First-principles data

Zn2Fe7O12 (I41/amd) was studied in r2SCAN+U, where its distance to the convex hull equals 6 meV per atom and its density equals 5.21 g/cm^3.

Ca3EuI8 (R-3m) was studied in r2SCAN+rVV10, where its distance to the convex hull equals 7 meV per atom, its cohesion energy equals 3.57 eV atom⁻¹, its density equals 4.31 g/cm^3 and its formation energy E_f calculated with spin–orbit coupling (SOC) equals -1.824 eV atom⁻¹.

LaO(O2) (Cmcm) was studied in DFT (r2SCAN), where its distance to the convex hull equals 59 meV per atom, its cohesion energy equals 5.42 eV atom⁻¹ and its density equals 5.76 g/cm^3.

CaBiCuSe3 (P21/m) was studied in r2SCAN+rVV10, where its distance to the convex hull equals 60 meV per atom, its cohesion energy equals 3.77 eV atom⁻¹, its density equals 6.18 g/cm^3 and its formation energy E_f calculated with spin–orbit coupling (SOC) equals -0.889 eV atom⁻¹.